Calculated properties

At the DFT-HSE06 level, GdPSeS3 (P-1) shows a calculated least direct gap of 2.94 eV.
At the DFT-r2SCAN level, Sc2IrGa (Fm-3m) shows an electrons per atom (filled shells, Sc 3d) of 1.9, a band centre from the Fermi level (filled shells, Sc 3d) of -2.49 eV, an electrons per atom (filled shells, Ir 5d) of 8.0, a band centre from the Fermi level (filled shells, Ir 5d) of -2.98 eV, an electrons per atom (filled shells, Ga 4s) of 1.3 and a band centre from the Fermi level (filled shells, Ga 4s) of -6.94 eV.
At the r2SCAN+rVV10 level, glassy Si₃₁Ba₃.₄O₆₅.₅ (remark: a learned potential made the glass; this method failed its lab check; its conductivities tend to be low) shows a Allen-Feldman thermal conductivity (600 K) of 1.03 W/(m K).
At the r2SCAN + spin-orbit coupling level, HfCr₂Al₄ (I4/mmm) shows a magnetic anisotropy constant of -2.02 MJ/m³ and a magnetic anisotropy energy of -0.69 meV per magnetic atom.
According to DFT-r2SCAN, BaTi₂O₅ (Pnma) has a hole mass (along b) of 2.5 m_e, a hole mass (along a) of 9.2 m_e and a hole mass (along c) of 16 m_e.
According to DFT-r2SCAN, Nb2VAu9 (P-3m1) has a spin polarisation near the Fermi level of 20.92 % and a largest spin moment on one atom of 2.885 μB.
At the DFT-r2SCAN level, Na₃Eu₂(BO₃)₃ (Amm2) shows a mean Bader charge (Na) of 0.89 e, a mean Bader charge (Eu) of 2.14 e, a mean Bader charge (B) of 2.39 e and a mean Bader charge (O) of -1.57 e.
At the r2SCAN+rVV10 with HSE06 band edges level, Pm-3m TiRe(110) on R3c BiFeO3(11-20) (remark: this method failed a lab check: a barrier's change between two metals on one substrate) shows an electron barrier of 1.07 eV and a hole barrier of 2.31 eV.
At the DFT-r2SCAN level, Gd₃MnAlS₇ (P6₃) (absolute temperature 600 K) shows a median free path (heat carriers) of 20 nm, a median speed (heat carriers) of 2.3 km/s and a median lifetime (heat carriers) of 7.5 ps.
At the r2SCAN+rVV10 with HSE06 band edges level, a Sᵢ center in RbNaS (P4/nmm) (under the most favorable growth conditions for the defect) shows a formation energy with Fermi level in mid gap of 0.88 eV.
According to DFT-PBEsol, SrMgS₂O₈ (P3̄m1) has an elastic constant C33 of 92.49 GPa, an elastic constant C44 of 37.38 GPa, a Poisson's ratio (Hill average) of 0.280, a longitudinal speed of sound in a polycrystal of 6.126 km/s, a transverse speed of sound in a polycrystal of 3.388 km/s and an elastic Debye temperature of 476.1 K.
According to r2SCAN+rVV10, Sn₅Se₆ (C2/m) (spin polarization neglected) has a density of 5.40 g/cm³ and a cohesive energy of 3.42 eV/atom.